Calculated properties

r²SCAN gives tetragonal FeNi9Ga2 intermetallic (P4/mmm) an intensity reflection coefficient at 450 nm of 64 %, an intensity reflection coefficient at 550 nm of 69 %, an intensity reflection coefficient at 633 nm of 70 % and an intensity reflection coefficient at 650 nm of 69 %.
r2SCAN with HSE06 band edges gives a Cu vacancy (VCu) in monoclinic Al2 Cu2 S1 Se3 (C2) (under the most favorable growth conditions for the defect) a formation energy (charge 0, Fermi level at VBM) of 0.64 eV and a formation energy (charge -1, Fermi level at VBM) of 0.76 eV.
r2SCAN with HSE06 band edges predicts that a Cl atom occupying an O lattice site (ClO) in tetragonal Ge1 O8 Zr3 (I-42m) (lattice site 8i, frac. coords [0.21, 0.21, 0.41]) (remark: further charges may be stable) has a PL FWHM (300 K, hole capture, initial charge 0) of 0.57 eV.
r²SCAN predicts that orthorhombic YAu2Ge (yttrium gold germanide) (Cmcm) has a Bader volume averaged over Y sites of 15.1 Å^3, a Bader volume averaged over Au sites of 23.4 Å^3 and a Bader volume averaged over Ge sites of 17.4 Å^3.
r²SCAN predicts that monoclinic CsNaPuO3 (cesium sodium plutonium oxide) (P2_1/m) has a density-of-states mass of conduction electrons of 15 m_e, a CB effective density of states at 300 K of 1.5e+21 cm^-3, an energy distance to the next-lowest conduction band with the same spin orientation of 0.00 eV, a ΔE from CBM to opposite-spin CBM of 0.78 eV, a hole mass of 2.5 m_e and a density-of-states mass m_d* for holes of 4.3 m_e.
r²SCAN predicts that rhombohedral AuAlS2 (gold aluminum sulfide) (R-3m) (absolute temperature 600 K) has an intragranular κ_lat along the a axis (grain size 100 nm) of 4.9 W m-1 K-1, a lattice thermal conductivity along the b axis within a single 100 nm grain of 4.9 W m-1 K-1 and a grain-interior phonon thermal conductivity parallel to c at 100 nm grain size of 5.3 W m-1 K-1.
r²SCAN gives tetragonal Fe3GaAl2 intermetallic (P4/mmm) (remark: doubtful: it relaxed to a cell whose proportions differ from the given one's by over 8%) a magnetization M of 1.02 Bohr magnetons per atom.
rVV10 gives monoclinic C2H6Cd (P2_1/c) (at a pressure of 0.5 GPa) an electron effective mass of 0.81 m_e.
r²SCAN predicts that the (001) surface of tetragonal LiAl3 intermetallic (I4/mmm) has a surface energy σ of 0.89 J m-2.
r²SCAN gives ZrPt6In (P4/mmm) a minimum Pt–Pt interatomic distance of 2.82 Å, a minimum zirconium–platinum bond distance d_min of 2.82 Å and a minimum platinum–indium bond distance d_min of 2.84 Å.
r2SCAN+rVV10 with HSE06 band edges predicts that the F-43m AlAs (110)/I-42m Cu2CdSnS4 (103) interface, coincidence cell 3 has a VBO (AlAs − Cu2CdSnS4) of 0.394 eV and a CBO (AlAs − Cu2CdSnS4) of 1.30 eV.
TPSSh gives tetragonal ZnCd4Se5 (zinc cadmium selenide) (I-4) a computed VBM–CBM gap of 1.51 eV.
r²SCAN gives rhombohedral Ir2PdSn4 intermetallic (R-3m) an unscreened Drude plasma frequency ħω_p of 5.52 eV, a minimum principal-axis bare plasma energy ħω_p,min of 3.28 eV, a lowest plasmon energy of 15.83 eV, a plasmonic quality factor −ε_1/ε_2 at 633 nm of 0.13, a solar absorptance α_s (opaque) of 41 % and a daylight transmittance of a 10 nm film of 31 %.
r2SCAN, against HSE06's band edges gives Ga on Si's site in SiO2 (Cm) an acceptor level above the VBM of 3.03 eV and a deepest defect level measured from the nearest band edge of 3.03 eV.
r²SCAN predicts that cubic TaMnFe4 intermetallic (F-43m) has a σ_abs/V for a small spherical nanoparticle in water at λ = 400–700 nm of 13 μm²/μm³ and a σ_abs/V for a small spherical nanoparticle in water at λ = 700–1350 nm of 3.6 μm²/μm³.
DFT-LDA gives monoclinic CoAlSi (cobalt aluminum silicide) (P2_1/m) (at a pressure of 6 GPa) a lowest ω_opt(Γ) (< 0 if imaginary) of 189.0 cm^-1.
r2SCAN + spin-orbit coupling predicts that triclinic C10H13AgO2S2 (P-1) has a spin splitting ΔE_VB of 0.00 meV, a k-linear spin-splitting coefficient of the valence band of 0.00 eV Å, a magnitude of the conduction-band spin splitting of 0.00 meV and a spin-splitting coefficient α for conduction electrons of 0.00 eV Å.
r²SCAN gives orthorhombic V12AlSb3 (vanadium aluminum antimonide) (Pmmm) an atomic volume of 14.5 A^3/atom.
r²SCAN predicts that cubic BaHg4F12 (barium mercury fluoride) (Im-3m) has a minimum mercury–fluorine bond distance d_min of 2.21 Å and a minimum barium–fluorine bond distance d_min of 2.84 Å.
r2SCAN+rVV10 predicts that an Amm2 BaTiO3 (010)/P4_2/mnm Bi2MgO6 (110) junction has a work of interfacial separation of 1.51 J m-2, a shortest interfacial contact distance of 2.10 Å and an interfacial dipole of -1.47 eV.
r²SCAN gives monoclinic Cl2 Nd2 O7 Ta2 (C2/m) a bulk modulus B of 141 GPa.
r²SCAN predicts that orthorhombic BaSr2O3 (barium strontium oxide) (Immm) has a Ba root mean square displacement (1D RMSD) at 0 K of 0.037 Å, a Sr root mean square displacement (1D RMSD) at 0 K of 0.040 Å and an O root mean square displacement (1D RMSD) at 0 K of 0.066 Å.
r²SCAN gives tetragonal Ca5Mg4In intermetallic (P4/mmm) a C11 of 39.7 GPa, a C12 of 22.5 GPa, a C13 of 24.2 GPa, a C33 of 36.5 GPa, a C44 of 31.8 GPa and a C66 of 29.9 GPa.
r²SCAN predicts that monoclinic Cd1 Na4 O6 Te1 (C2) has a minimum tellurium–oxygen bond distance d_min of 1.95 Å, a minimum cadmium–oxygen bond distance d_min of 2.30 Å and a minimum sodium–oxygen bond distance d_min of 2.31 Å.
r²SCAN predicts that tetragonal NiRh4Al5 intermetallic (P4/mmm) has a number of electrons in occupied 3d states per Ni atom of 8.9, a DOS-weighted average of E − E_F over occupied Ni 3d states of -2.51 eV, a number of electrons in occupied 4d states per Rh atom of 8.5, a DOS-weighted average of E − E_F over occupied Rh 4d states of -3.59 eV, a number of electrons in occupied 3p states per Al atom of 2.1 and a DOS-weighted average of E − E_F over occupied Al 3p states of -4.80 eV.
r²SCAN gives orthorhombic Ca2ZnSi (calcium zinc silicide) (Amm2) a formation energy of -0.43 eV/atom.
HSE06 + spin-orbit coupling predicts that electron carriers in tetragonal PbZr3O8 (lead zirconium oxide) (I-42m) has a maximum power factor per unit relaxation time (PF/τ) at 300 K of 3.6 ×10¹⁰ W/(m K² s), a maximum power factor per unit relaxation time (PF/τ) at 600 K of 9.7 ×10¹⁰ W/(m K² s) and a maximum power factor per unit relaxation time (PF/τ) at 900 K of 18 ×10¹⁰ W/(m K² s).
r2SCAN+U gives triclinic Cr4 Cu3 O24 P6 (P-1) a volume scaling exponent of the magnetic moment of 0.08 and a B of 143 GPa.
HSE gives rhombohedral CaHfN2 (calcium hafnium nitride) (R-3m) a lattice thermal conductivity along the a axis at 300 K from the Boltzmann transport equation with HSE06 of 17.64 W m-1 K-1, a BTE-calculated LTC along the b axis at 300 K using HSE06 of 17.64 W m-1 K-1, a lattice thermal cond. κ_latt ∥ c (T = 300 K, HSE06, Boltzmann eq.) of 10.45 W m-1 K-1, a phonon mean free path at 50% cumulative lattice thermal conductivity at 300 K (BTE, HSE06) of 29.8 nm, a κ_L,avg (300 K, isotopically pure, BTE, HSE06) of 15.58 W m-1 K-1 and a τ_4ph⁻¹/τ_tot⁻¹ for heat-carrying phonons at T = 300 K (HSE06, Boltzmann equation) of 7.6 %.
Boltzmann equation in r2SCAN+U predicts that tetragonal Al1 Fe2 Li1 O8 Rh2 (P4_32_12) (temperature: 300, grain: 50) has a mean phonon Γ/ω at 300 K (r2SCAN+U BTE) of 0.86 % and a wave-like tunneling fraction of the lattice thermal conductivity at 300 K from the Boltzmann transport equation with r2SCAN+U of 1.96 %.
r²SCAN predicts that monoclinic B10 F1 Mg2 V4 (C2/m) has a ρ_calc of 4.23 g cm⁻³, an energy relative to competing phases of 109 meV atom⁻¹, a cohesive energy of the solid of 5.81 eV/atom and a N(E_F) of 0.32 per eV per atom.
rMS-RPBEl gives tetragonal Hf3MnPd12 intermetallic (P4/mmm) (under +4.5% shear between [001] and [110]) a computed VBM–CBM gap of 0.00 eV.